Computed values

Within r²SCAN, GdCrOS2 in C2/m is found to have an electron effective mass along [001] of 0.79 m₀ and a m_e*[010] of 5.6 m₀.
CaAl2Se2S2 in R-3m was studied in r2SCAN+rVV10, where its splitting between the lowest and next conduction bands at the conduction band minimum equals 0.48 eV, its closest approach in energy of the top valence band to the next lower band around the VBM equals 0.00 eV, its smallest principal effective mass of holes equals 1.12 m₀, its depth of the highest opposite-spin valence state below the valence band maximum equals 0.00 eV and its separation ΔE between the top valence band and the next lower band at the hole band edge equals 0.00 eV.
the gold indium arsenide AuInAs2 in P2/m, monoclinic was studied in r²SCAN, where its mean Bader atomic volume of gold equals 23.2 Å3, its mean Bader atomic volume of indium equals 22.0 Å3 and its mean Bader atomic volume of arsenic equals 22.2 Å3.
Within r2SCAN+rVV10, the rubidium indium sulfide RbIn3S5 in P2/m, monoclinic is found to have a 4p orbital population per Rb atom (occupied states) of 6.0, an occupied Rb 4p band center relative to the valence band maximum of -10.34 eV, a 5s orbital population per In atom (occupied states) of 0.9, an occupied In 5s band center relative to the valence band maximum of -5.83 eV, a 5p orbital population per In atom (occupied states) of 1.5 and a 3p orbital population per S atom (occupied states) of 4.7.